First-principles data

According to r2SCANh, CuAlPN3 (space group P2_1) has a conventional cell volume of 120.5 Å³ and a number of atoms in the cell of 12.